Calculated properties

Q: What does HSE06 with spin–orbit coupling give for the junction between In0.375Al0.5625Ga0.0625As and InP, pseudomorphic on InP(001)?
A: The conduction band offset of InP with respect to In0.375Al0.5625Ga0.0625As is -0.294 eV, the valence band offset of In0.375Al0.5625Ga0.0625As with respect to InP is 0.198 eV, the calculated E_g(In0.375Al0.5625Ga0.0625As) is 1.480 eV and the calculated E_g(InP) is 1.384 eV.

Task: estimate the r²SCAN+rVV10 result for P-4m2 InGaAs2(001) [zincblende (100)]/Fm-3m CrN(100).
Answer: minimum atom–atom distance between film and substrate 1.98 angstrom

Task: estimate the DFT (r2SCAN) result for Cu2O12S3 (R-3).
Answer: E above hull 38 meV atom⁻¹, atomization energy per atom 4.09 eV/atom and density 3.34 g/cm3

Task: estimate the DFT (r2SCAN) result for FeZn6 (Fm-3m).
Answer: modulus of rigidity 43 GPa and modulus of elasticity 112 GPa

Q: What does HSE06 with spin–orbit coupling give for NbRhSn (F-43m)?
A: The σ/τ (undoped, 900 K) is 0.0073 ×10¹⁸ per Ω m s.

Task: estimate the DFT (r2SCAN) result for ZrNF (P21/c) (temperature: 600, carriers: holes, doping: 19).
Answer: longitudinal elastic modulus (AMSET input) 249 GPa

Task: estimate the DFT (r2SCAN) result for Y3Au (Pnma).
Answer: elastic constant C11 83.6 GPa, elastic constant C12 27.8 GPa, elastic constant C13 39.5 GPa, elastic constant C22 75.9 GPa, elastic constant C23 41.8 GPa and elastic constant C33 92.8 GPa

Q: What does r²SCAN+U give for CoO5Sn2 (Cmcm) (at 600 K)?
A: The κ_lat (a axis) is 3.5 W/(m·K), the lattice thermal conductivity along the b axis is 3.5 W/(m·K) and the c-axis phonon thermal conductivity k_ph is 3.7 W/(m·K).

Task: estimate the r²SCAN with HSE06 band edges result for Ti_Ta in M-yttrium tantalate (remark: further charges may be stable).
Answer: acceptor ionization energy (0/-) 1.12 eV, charge-state transition level (0/-) under the CBM 4.59 eV, charge-state transition level (-/2-) referenced to the VBM 5.21 eV and charge-state transition level (-/2-) under the CBM 0.50 eV

Task: estimate the HSE06+D3 result for BCl3 (boron trichloride) (P63/m) (at 4 GPa) (remark: without LO-TO splitting).
Answer: ω_max(Γ) 965 1/cm

Q: What does r²SCAN+rVV10 with HSE06 band edges give for R-3 TiNb3O6(10-11) grown on Fd-3m La2Zr2O7(110)?
A: The valence band offset of TiNb3O6 with respect to La2Zr2O7 is 2.66 eV and the conduction band offset of TiNb3O6 with respect to La2Zr2O7 is -1.54 eV.

Task: estimate the DFT (r2SCAN) result for Mo_Fe (next to 3 Fe and 5 Si) in Fe11Si5 (Pm-3m) (1 in 22) (remark: doubtful).
Answer: a 5.636 angstrom, mean dopant-site bond length (CN = 8) 2.520 angstrom and relative change in volume per atom 5.477 %

Task: estimate the DFT (r2SCAN) result for Mg3Pd2PtGa3 (P-62m).
Answer: colour parameter L* 91, a* coordinate in CIELAB color space -2, CIE b* 5 and metric chroma C*_ab 6

Q: What does r²SCAN+U give for Ba4Co3NbO12 (P1)?
A: The maximum phonon wavenumber is 791 1/cm, the maximum longitudinal phonon frequency at the Gamma point is 790 1/cm, the phonon band centre is 333 1/cm, the Debye temperature θ_D from the average phonon frequency is 639 K, the maximum phonon gap is 58 1/cm and the zero-point energy (ZPE) is 61.9 meV atom⁻¹.

Q: What does rev-vdW-DF2 give for TiP-type ZrAs (P63/mmc)?
A: The mean density of states in a window of roughly ±0.2 eV centred on E_F is 0.321 states/eV per atom.

Task: estimate the hybrid DFT (HSE06) result for Zn2As2O7 (zinc pyroarsenate) (C2/c).
Answer: calculated minimum direct band gap 4.17 eV

Q: What does HSE06 with spin–orbit coupling give for the junction between AlAsSb (Sb fraction 0.6875) and InAs, pseudomorphic on GaSb(110)?
A: The conduction band offset of InAs with respect to AlAs0.3125Sb0.6875 is -1.321 eV, the valence band offset of AlAs0.3125Sb0.6875 with respect to InAs is 0.114 eV, the calculated E_g(AlAs0.3125Sb0.6875) is 1.460 eV and the calculated E_g(InAs) is 0.253 eV.

Measurements on SrC2 (I4/mmm) find a density of 3.2 g/cm³ (tetragonal).
Q: What does DFT (r2SCAN) give for tetragonal strontium carbide (I4/mmm)?
A: The E above hull is 11 meV atom⁻¹, the atomization energy per atom is 5.81 eV/atom and the density is 3.24 g/cm3.

Task: estimate the Boltzmann equation in r²SCAN result for ordered Cd0.25Zn0.75Sb2 (C2) (temperature: 300).
Answer: Tr(κ_L)/3 at 300 K from DFT (r2SCAN) and the Boltzmann transport equation 4.10 W/(m·K), 300 K lattice thermal conductivity (LTC) in the lowest-κ direction from r2SCAN Boltzmann transport calculations 3.54 W/(m·K), κ_L,max/κ_L,min at 300 K (r2SCAN, BTE) 1.25, mean relative spectral width of the phonon modes at 300 K from Boltzmann transport theory at the r²SCAN level 1.12 % and off-diagonal share of the lattice thermal conductivity at 300 K from r2SCAN Boltzmann transport 2.14 %

Task: estimate the DFT (r2SCAN) result for La3Zn4Si4 (Immm).
Answer: bulk modulus B 86 GPa

Task: estimate the DFT (r2SCAN) result for In4SSb4Zn (R3m).
Answer: formation energy from the elements -0.28 eV/atom

Q: What does r²SCAN with HSE06 band edges give for Vac_Bi in kyawthuite (bismuth antimonate) (in the growth that favours it most) (remark: further charges may be stable)?
A: The E_form (E_F at midgap) is 3.54 eV.

Task: estimate the r²SCAN+rVV10 result for PtS4Ti (P2/m).
Answer: calculated band gap E_g 0.66 eV

Q: What does DFT (r2SCAN) give for GaSn5 (Cmmm)?
A: The PDOS(E_F) of gallium 4s orbitals per eV per atom of Ga is 0.11, the PDOS(E_F) of gallium 4p orbitals per eV per atom of Ga is 0.32, the PDOS(E_F) of tin 5s orbitals per eV per atom of Sn is 0.087 and the PDOS(E_F) of tin 5p orbitals per eV per atom of Sn is 0.42.